We ran r²SCAN+rVV10 on anorthite (CaAl₂Si₂O₈) (space group #2) and found that its maximum acousto-optical figure of merit n⁶p²/(ρv³) for longitudinal sound waves is 0.62 10⁻¹⁵ s³/kg, its max. Brillouin FOM (n⁷p²/ρv) is 41.2 10⁻⁹ m² s/kg, its orientation-averaged dn/dp is 2.75 10⁻³ per GPa and its highest photoelastic stress coefficient is 3.24 per TPa.